{"formula": "DyMg₂Zn", "sg": "F4̄3m, #216", "xc": "r2SCAN, quasi-harmonic to first order, at constant pressure, with the electrons' part, if any", "heat capacity at constant pressure at 300 K by r2SCAN [J/(mol K)]": 97.6}
{"formula": "Ca3TeO6", "sg": "P21/c", "xc": "r2SCAN, quasi-harmonic to first order, at constant pressure, with the electrons' part, if any", "heat capacity at constant pressure at 300 K by r2SCAN [J/(mol K)]": 197}
{"formula": "Sc₅Ge₃", "sg": "P6₃/mcm, #193", "xc": "r2SCAN, quasi-harmonic to first order, at constant pressure, with the electrons' part, if any", "heat capacity at constant pressure at 300 K by r2SCAN [J/(mol K)]": 192.0}
{"formula": "Zr₅ZnSn₃", "sg": "P6₃/mcm, #193", "xc": "r2SCAN, quasi-harmonic to first order, at constant pressure, with the electrons' part, if any", "heat capacity at constant pressure at 300 K by r2SCAN [J/(mol K)]": 221.4}
{"formula": "half-Heusler ZrCoSb", "sg": "F-43m", "xc": "r2SCAN, quasi-harmonic to first order, at constant pressure, with the electrons' part, if any", "heat capacity at constant pressure at 300 K by r2SCAN [J/(mol K)]": 70.5}
{"formula": "Lu3Au3Bi4", "sg": "I-43d", "xc": "r2SCAN, quasi-harmonic to first order, at constant pressure, with the electrons' part, if any", "heat capacity at constant pressure at 300 K by r2SCAN [J/(mol K)]": 253}
{"formula": "Hf₃Ni₂Si₃", "sg": "Cmcm, #63", "xc": "r2SCAN, quasi-harmonic to first order, at constant pressure, with the electrons' part, if any", "heat capacity at constant pressure at 300 K by r2SCAN [J/(mol K)]": 183.2}
{"formula": "HfTiCoCu", "sg": "F-43m", "xc": "r2SCAN, quasi-harmonic to first order, at constant pressure, with the electrons' part, if any", "heat capacity at constant pressure at 300 K by r2SCAN [J/(mol K)]": 97.2}